Simulation summary

According to r²SCAN+rVV10, Na6CaBr8 (Fm-3m) has a Na-site Vzz of 0.025 ×10²¹ V/m², an asymmetry parameter of the electric field gradient at Na of 0.26, a Na NQCC (absolute value) of 0.063 MHz, a highest Na NQR frequency of 0.032 MHz and a Ca-site Vzz of 0.00 ×10²¹ V/m². According to r²SCAN+rVV10, Ba2Sc2Sb2S (I4/mmm) has a S-site Vzz of 1.22 ×10²¹ V/m², an asymmetry parameter of the electric field gradient at S of 0.00, a S NQCC (absolute value) of 2.05 MHz and a highest S NQR frequency of 1.03 MHz.